Calculated properties

Task: estimate the MACE-MPA-0 (machine-learned potential) result for Rh3CuAl4 (P4/mmm).
Answer: unit cell volume (8 atoms) 107.3 Å³

Task: estimate the HSEsol result for monoclinic AgAu3I4 (C2).
Answer: conventional cell volume (Z = 4) 1069 Å³ and volume per atom 33.40 Å³